Computed values

formula  symmetry  theory  result
cubic hafnium zinc nitride (Hf$_3$Zn$_3$N)  Fd-3m, cubic  r²SCAN  principal component of the electric field gradient at the hafnium site -15.3 ×10²¹ V/m²; η$_Q$(Hf) 0.35; absolute value of eQV_zz/h at the hafnium nucleus 1244 MHz; maximum hafnium nuclear quadrupole resonance (NQR) frequency 263 MHz; principal component of the electric field gradient at the nitrogen site -0.67 ×10²¹ V/m²; η$_Q$(N) 0.00
hexagonal Pt  P6$_3$/mmc, hexagonal  r²SCAN  real part of the dielectric function at 633 nm -24; dielectric loss factor ε″ at 633 nm wavelength 20